DFT results

Compound, Space group, Method, Result
La4NiRh2, "Fdd2, #43", r²SCAN, energy above the convex hull 53 meV per atom; cohesive energy 4.99 eV/atom; N(EF) 0.64 per eV per atom; bare Sommerfeld coefficient 10.57 mJ/(mol K²); density 6.89 g cm⁻³
NiPd4Au, Pmmm, r²SCAN, energy above the convex hull 39 meV per atom; cohesive energy 4.09 eV/atom; N(EF) 0.90 per eV per atom; bare Sommerfeld coefficient 12.66 mJ/(mol K²); density 12.7 g cm⁻³; SOC-corrected formation energy -0.017 eV/atom
FeCo2Pt8, "C2/m, #12", r²SCAN, energy above the convex hull 34 meV per atom; cohesive energy 5.58 eV/atom; N(EF) 0.78 per eV per atom; bare Sommerfeld coefficient 20.1 mJ/(mol K²); density 18.12 g cm⁻³; SOC-corrected formation energy -0.150 eV/atom
Mn16SiC4, "C2/m, #12", r²SCAN, energy above the convex hull 54 meV per atom; cohesive energy 4.19 eV/atom; N(EF) 0.39 per eV per atom; bare Sommerfeld coefficient 19.1 mJ/(mol K²); density 6.66 g cm⁻³
CrIr4Ga3, "P4/mmm, #123", r²SCAN, energy above the convex hull 8 meV per atom; cohesive energy 5.46 eV/atom; N(EF) 0.26 per eV per atom; bare Sommerfeld coefficient 4.88 mJ/(mol K²); density 15.46 g cm⁻³; SOC-corrected formation energy -0.379 eV/atom
Ba2PtSn3, Pmm2, r²SCAN, energy above the convex hull 34 meV per atom; cohesive energy 4.05 eV/atom; N(EF) 0.45 per eV per atom; bare Sommerfeld coefficient 6.42 mJ/(mol K²); density 6.89 g cm⁻³; SOC-corrected formation energy -0.785 eV/atom
Hf8MnCo2, "C2/m, #12", r²SCAN, energy above the convex hull 115 meV per atom; cohesive energy 5.84 eV/atom; N(EF) 0.72 per eV per atom; bare Sommerfeld coefficient 18.8 mJ/(mol K²); density 12.9 g cm⁻³; SOC-corrected formation energy -0.067 eV/atom
LaZrIr2Al, "I-4m2, #119", r²SCAN, energy above the convex hull 19 meV per atom; cohesive energy 6.41 eV/atom; N(EF) 0.73 per eV per atom; bare Sommerfeld coefficient 8.65 mJ/(mol K²); density 10.24 g cm⁻³; SOC-corrected formation energy -0.917 eV/atom
Sc8GeTe4Se3, "R-3m, #166", r²SCAN, energy above the convex hull 26 meV per atom; cohesive energy 4.78 eV/atom; N(EF) 0.53 per eV per atom; bare Sommerfeld coefficient 19.8 mJ/(mol K²); density 5.33 g cm⁻³; SOC-corrected formation energy -1.481 eV/atom
CaHf2Pd9, P4/mmm, r²SCAN, energy above the convex hull 1 meV per atom; cohesive energy 5.10 eV/atom; N(EF) 0.25 per eV per atom; bare Sommerfeld coefficient 7.0 mJ/(mol K²); density 11.57 g cm⁻³; SOC-corrected formation energy -0.786 eV/atom
La2RhIr4B4, Fmmm, r²SCAN, energy above the convex hull 18 meV per atom; cohesive energy 6.84 eV/atom; N(EF) 0.28 per eV per atom; bare Sommerfeld coefficient 7.4 mJ/(mol K²); density 12.45 g cm⁻³; SOC-corrected formation energy -0.780 eV/atom
Sr3Pa2ZrN6, "C2/m, #12", r²SCAN, energy above the convex hull 34 meV per atom; cohesive energy 5.94 eV/atom; N(EF) 0.55 per eV per atom; bare Sommerfeld coefficient 15.5 mJ/(mol K²); density 7.79 g cm⁻³; SOC-corrected formation energy -1.578 eV/atom
zeta′-Ag2Ga, -, r²SCAN, energy above the convex hull 1 meV per atom; cohesive energy 2.87 eV/atom; N(EF) 0.31 per eV per atom; bare Sommerfeld coefficient 2.19 mJ/(mol K²); density 9.42 g cm⁻³
SrZrZn4, "P6/mmm, #191", r²SCAN, energy above the convex hull 0.0 meV per atom; cohesive energy 2.57 eV/atom; N(EF) 0.38 per eV per atom; bare Sommerfeld coefficient 5.40 mJ/(mol K²); density 5.87 g cm⁻³
Ta5Cr, "C2/m, #12", r²SCAN, energy above the convex hull 78 meV per atom; cohesive energy 7.14 eV/atom; N(EF) 1.10 per eV per atom; bare Sommerfeld coefficient 15.54 mJ/(mol K²); density 15.57 g cm⁻³; SOC-corrected formation energy 0.064 eV/atom
Cs3RbZn2F9, "P-3m1, #164", r²SCAN, energy above the convex hull 27 meV per atom; cohesive energy 3.57 eV/atom; N(EF) 0.30 per eV per atom; bare Sommerfeld coefficient 10.6 mJ/(mol K²); density 4.94 g cm⁻³
Pt2Ta9S6, P-62m, r²SCAN, energy above the convex hull 57 meV per atom; cohesive energy 6.78 eV/atom; N(EF) 0.35 per eV per atom; bare Sommerfeld coefficient 14.1 mJ/(mol K²); density 11.51 g cm⁻³; SOC-corrected formation energy -0.863 eV/atom
Y4Zn2GaAl, "R-3m, #166", r²SCAN, energy above the convex hull 14 meV per atom; cohesive energy 3.72 eV/atom; N(EF) 0.56 per eV per atom; bare Sommerfeld coefficient 10.64 mJ/(mol K²); density 5.29 g cm⁻³
Cs5Ac2F12, C2/m, r²SCAN, energy above the convex hull 76 meV per atom; cohesive energy 4.50 eV/atom; N(EF) 0.64 per eV per atom; bare Sommerfeld coefficient 28.7 mJ/(mol K²); density 4.76 g cm⁻³; SOC-corrected formation energy -3.396 eV/atom
Nb6FeRu5, C2/m, r²SCAN, energy above the convex hull 65 meV per atom; cohesive energy 6.44 eV/atom; N(EF) 0.92 per eV per atom; bare Sommerfeld coefficient 26.0 mJ/(mol K²); density 9.92 g cm⁻³
ScRh4In3, "I4/mmm, #139", r²SCAN, energy above the convex hull 0.0 meV per atom; cohesive energy 4.85 eV/atom; N(EF) 0.38 per eV per atom; bare Sommerfeld coefficient 7.28 mJ/(mol K²); density 10.14 g cm⁻³
Ba2ZnGa3Al4, "P-4m2, #115", r²SCAN, energy above the convex hull 18 meV per atom; cohesive energy 3.23 eV/atom; N(EF) 0.24 per eV per atom; bare Sommerfeld coefficient 5.7 mJ/(mol K²); density 4.85 g cm⁻³
TiMoSn4, "I4/mcm, #140", r²SCAN, energy above the convex hull 27 meV per atom; cohesive energy 3.99 eV/atom; N(EF) 0.32 per eV per atom; bare Sommerfeld coefficient 4.50 mJ/(mol K²); density 7.90 g cm⁻³; SOC-corrected formation energy -0.098 eV/atom
CoPd3, "I4/mmm, #139", r²SCAN, energy above the convex hull 37 meV per atom; cohesive energy 4.24 eV/atom; N(EF) 0.94 per eV per atom; bare Sommerfeld coefficient 8.92 mJ/(mol K²); density 11.01 g cm⁻³
AuSn5Se4, "I4/mmm, #139", r2SCAN+rVV10, energy above the convex hull 57 meV per atom; cohesive energy 3.55 eV/atom; N(EF) 0.21 per eV per atom; bare Sommerfeld coefficient 5.0 mJ/(mol K²); density 7.17 g cm⁻³; SOC-corrected formation energy -0.345 eV/atom
YTa2Fe2, "I4/mmm, #139", r²SCAN, energy above the convex hull 196 meV per atom; cohesive energy 5.75 eV/atom; N(EF) 0.46 per eV per atom; bare Sommerfeld coefficient 5.40 mJ/(mol K²); density 10.43 g cm⁻³; SOC-corrected formation energy 0.115 eV/atom
Sc3Hf3TiN8, "R-3m, #166", r²SCAN, energy above the convex hull 47 meV per atom; cohesive energy 6.92 eV/atom; N(EF) 0.11 per eV per atom; bare Sommerfeld coefficient 4.1 mJ/(mol K²); density 7.77 g cm⁻³; SOC-corrected formation energy -1.971 eV/atom
HfMoIr6, P4/mmm, r²SCAN, energy above the convex hull 0.0 meV per atom; cohesive energy 7.46 eV/atom; N(EF) 0.33 per eV per atom; bare Sommerfeld coefficient 6.32 mJ/(mol K²); density 19.93 g cm⁻³; SOC-corrected formation energy -0.610 eV/atom
Mn6RuPt, P4/mmm, r²SCAN, energy above the convex hull 9 meV per atom; cohesive energy 4.22 eV/atom; N(EF) 0.41 per eV per atom; bare Sommerfeld coefficient 7.76 mJ/(mol K²); density 9.20 g cm⁻³; SOC-corrected formation energy -0.302 eV/atom
SrInAlGe2, "P3m1, #156", r²SCAN, energy above the convex hull 36 meV per atom; cohesive energy 3.52 eV/atom; N(EF) 0.07 per eV per atom; bare Sommerfeld coefficient 0.80 mJ/(mol K²); density 4.97 g cm⁻³
ordered LaIn0.5Ga0.5, "Fm-3m, #225", r²SCAN, energy above the convex hull 68 meV per atom; cohesive energy 3.88 eV/atom; N(EF) 0.43 per eV per atom; bare Sommerfeld coefficient 2.04 mJ/(mol K²); density 6.61 g cm⁻³
AcAg2Zn3, P6/mmm, r²SCAN, energy above the convex hull 2 meV per atom; cohesive energy 2.54 eV/atom; N(EF) 0.50 per eV per atom; bare Sommerfeld coefficient 7.08 mJ/(mol K²); density 8.77 g cm⁻³; SOC-corrected formation energy -0.263 eV/atom